CsSbSn (Pnma) / HSE06 / computed direct gap E<sub>g</sub>^dir 1.98 eV / computed band gap including spin-orbit coupling 1.85 eV
scheelite CaO<sub>4</sub>W / B3LYP / computed direct gap E<sub>g</sub>^dir 6.03 eV
Ba4B2ON4 (Cmce) / GW (G0W0@r2SCAN) / computed direct gap E<sub>g</sub>^dir 4.71 eV / spectral weight of the quasiparticle peak at the VBM 0.76 / CBM quasiparticle weight Z 0.83 / computed band gap including spin-orbit coupling 4.47 eV / computed lowest direct bandgap including spin-orbit interaction 4.71 eV
AlAsO<sub>4</sub>·H<sub>2</sub>O (P-1) / HSE06 / computed direct gap E<sub>g</sub>^dir 5.88 eV
Cl<sub>7</sub>Cs<sub>2</sub>Mn<sub>2</sub>Tl (I4/mmm) / HSE06 / computed direct gap E<sub>g</sub>^dir 5.50 eV / computed band gap including spin-orbit coupling 5.08 eV
As<sub>2</sub>FeMgO<sub>7</sub> (P2<sub>1</sub>/c) / HSE06 / computed direct gap E<sub>g</sub>^dir 2.66 eV
CoNPSr<sub>2</sub> (P2<sub>1</sub>/m) / r²SCAN / computed direct gap E<sub>g</sub>^dir 0.82 eV
NdOSbZn (P4/nmm) / r²SCAN (remark: 4f levels left out) / computed direct gap E<sub>g</sub>^dir 0.46 eV / computed band gap including spin-orbit coupling 0.22 eV / computed lowest direct bandgap including spin-orbit interaction 0.22 eV
C<sub>9</sub>H<sub>9</sub>NO<sub>2</sub>S (P-1) / HSE06 / computed direct gap E<sub>g</sub>^dir 5.22 eV / computed band gap including spin-orbit coupling 5.22 eV
Cl<sub>6</sub>Cs<sub>2</sub>GeMg (Amm2) / HSE06 / computed direct gap E<sub>g</sub>^dir 3.10 eV / computed band gap including spin-orbit coupling 3.04 eV
BBe<sub>4</sub>LiN<sub>4</sub> (R-3m) / HSE06 / computed direct gap E<sub>g</sub>^dir 4.71 eV
Gd<sub>3</sub>NbO<sub>7</sub> (Cmcm) / HSE06 / computed direct gap E<sub>g</sub>^dir 4.23 eV
HfMgO<sub>6</sub>Te (P4<sub>2</sub>nm) / HSE06 / computed direct gap E<sub>g</sub>^dir 4.68 eV
Ag<sub>3</sub>O<sub>4</sub>P (Pmn2<sub>1</sub>) / HSE06 / computed direct gap E<sub>g</sub>^dir 2.40 eV / computed band gap including spin-orbit coupling 1.78 eV
BiTe<sub>3</sub>Y (R3m) / HSE06+D3 / computed direct gap E<sub>g</sub>^dir 1.25 eV / theoretical density 7.06 g/cc / E<sub>hull</sub> (compound itself excluded from the hull) 41 meV/atom [expt.: BiTe3Y (Bi2Te2S type, R-3m): density = 6.7 g/cm³ (X-ray density)]
Cm2Sn2O7 (Fd-3m) / HSE06 / computed direct gap E<sub>g</sub>^dir 3.74 eV / computed band gap including spin-orbit coupling 3.17 eV
Cs<sub>2</sub>Se<sub>4</sub>W (Pnma) / HSE06 / computed direct gap E<sub>g</sub>^dir 2.26 eV / computed band gap including spin-orbit coupling 2.23 eV / computed lowest direct bandgap including spin-orbit interaction 2.23 eV
Ni2MnF6 (P-31m) / r2SCAN+U / computed direct gap E<sub>g</sub>^dir 3.87 eV
HfLi<sub>2</sub>N<sub>4</sub>W (Pc) / HSE06 / computed direct gap E<sub>g</sub>^dir 3.23 eV / computed band gap including spin-orbit coupling 2.78 eV
Zn2GeSiN4 (P21) / HSE06 / computed direct gap E<sub>g</sub>^dir 4.16 eV / computed band gap including spin-orbit coupling 4.15 eV
alpha-cristobalite BeF<sub>2</sub> / r²SCAN / computed direct gap E<sub>g</sub>^dir 9.22 eV
YBiOSe2 (P4/nmm) / HSE06 / computed direct gap E<sub>g</sub>^dir 1.04 eV / computed band gap including spin-orbit coupling 0.39 eV / computed lowest direct bandgap including spin-orbit interaction 0.40 eV
B<sub>2</sub>BaCrO<sub>6</sub> (P-1) / HSE06 / computed direct gap E<sub>g</sub>^dir 1.90 eV
SnWO4 (Pnna) / HSE06 / computed direct gap E<sub>g</sub>^dir 2.15 eV [expt.: SnWO4 (β, P213): band gap = 2.7 eV (approximate)]